Simulation summary

| crystal | symmetry | method | result |
|---|---|---|---|
| EuCuSb | P63/mmc | r²SCAN | average Bader charge of Eu 1.35 e; average Bader charge of Cu -0.28 e; average Bader charge of Sb -1.07 e |
| rubidium sodium cerium selenide (Rb3NaCe3Se8) | R-3m | r2SCAN+rVV10 | average Bader charge of Rb 0.81 e; average Bader charge of Na 0.85 e; average Bader charge of Ce 1.86 e; average Bader charge of Se -1.10 e |
| Ca-Ag-Ga compound Ca3Ag2Ga9 | Immm | r²SCAN | average Bader charge of Ca 1.36 e; average Bader charge of Ag -0.44 e; average Bader charge of Ga -0.36 e |
| Pd-In-Sn compound Pd9InSn2 | P4/mmm | r²SCAN | average Bader charge of Pd -0.29 e; average Bader charge of In 0.84 e; average Bader charge of Sn 0.88 e |
| barium scandium uranium oxide (Ba2ScUO6) | Fm-3m | r2SCAN+U | average Bader charge of Ba 1.59 e; average Bader charge of Sc 2.10 e; average Bader charge of U 2.75 e; average Bader charge of O -1.34 e |
| Sr-Ni-Ga compound Sr3Ni4Ga2 | C2/m | r²SCAN | average Bader charge of Sr 1.27 e; average Bader charge of Ni -0.77 e; average Bader charge of Ga -0.36 e |
| C14H12Br4Hg2N4 | P-1 | r2SCAN+rVV10 | average Bader charge of Hg 0.77 e; average Bader charge of C 0.15 e; average Bader charge of N -0.73 e; average Bader charge of H 0.08 e; average Bader charge of Br -0.42 e |
| Pr-Ga compound PrGa2 | P6/mmm | r²SCAN | average Bader charge of Pr 1.47 e; average Bader charge of Ga -0.73 e |
| C15H17FN2O2 | P-1 | r2SCAN+rVV10 | average Bader charge of C 0.27 e; average Bader charge of H 0.05 e; average Bader charge of O -1.20 e; average Bader charge of N -0.90 e; average Bader charge of F -0.69 e |
| BBa3O7P | P6_3mc | r²SCAN | average Bader charge of Ba 1.63 e; average Bader charge of B 2.40 e; average Bader charge of P 3.84 e; average Bader charge of O -1.59 e |
| Ti-Nb compound TiNb3 | Fm-3m | r²SCAN | average Bader charge of Ti 0.89 e; average Bader charge of Nb -0.30 e |
| Li2MnO7P2 | P2_1/c | r2SCAN+U | average Bader charge of Li 0.91 e; average Bader charge of Mn 1.62 e; average Bader charge of P 3.87 e; average Bader charge of O -1.60 e |
| C8H20AlNO | P-1 | r2SCAN+rVV10 | average Bader charge of N -0.55 e; average Bader charge of H 0.01 e; average Bader charge of Al 2.44 e; average Bader charge of C -0.11 e; average Bader charge of O -1.16 e |
| manganese antimonide (Mn4Sb3) | C2/m | r²SCAN | average Bader charge of Mn 0.61 e; average Bader charge of Sb -0.81 e |
| Cs2AgBiBr6 | Fm-3m | r2SCAN+rVV10 | average Bader charge of Cs 0.88 e; average Bader charge of Ag 0.56 e; average Bader charge of Bi 1.48 e; average Bader charge of Br -0.63 e |
| TiTaNbRh | P4mm | r²SCAN | average Bader charge of Ti 1.09 e; average Bader charge of Ta 0.52 e; average Bader charge of Nb -0.19 e; average Bader charge of Rh -1.43 e |
| BrHPaTe | R3m | r2SCAN+rVV10 | average Bader charge of Pa 1.98 e; average Bader charge of H -0.58 e; average Bader charge of Te -0.78 e; average Bader charge of Br -0.63 e |
| potassium zirconium fluoride (K5Zr2F13) | C2/m | r²SCAN | average Bader charge of K 0.90 e; average Bader charge of Zr 2.88 e; average Bader charge of F -0.79 e |
| platinum nickel germanide (Pt2NiGe) | Fmmm | r²SCAN | average Bader charge of Pt -0.47 e; average Bader charge of Ni 0.24 e; average Bader charge of Ge 0.71 e |
| scandium titanium carbide (ScTiC2) | P6_3/mmc | r²SCAN | average Bader charge of Sc 1.68 e; average Bader charge of Ti 1.59 e; average Bader charge of C -1.64 e |
| sodium gallium sulfide (Na3GaS3) | P2_1/c | r²SCAN | average Bader charge of Na 0.86 e; average Bader charge of Ga 1.28 e; average Bader charge of S -1.29 e |
| InPuSn2Cl8 | P-1 | r2SCAN+U | average Bader charge of In 0.84 e; average Bader charge of Pu 2.08 e; average Bader charge of Sn 1.35 e; average Bader charge of Cl -0.70 e |
| lithium niobium oxide (LiNb10O18) | P2_1/c | r²SCAN | average Bader charge of Li 0.96 e; average Bader charge of Nb 2.15 e; average Bader charge of O -1.25 e |
| Mn-Fe compound Mn5Fe | C2/m | r²SCAN | average Bader charge of Mn 0.09 e; average Bader charge of Fe -0.43 e |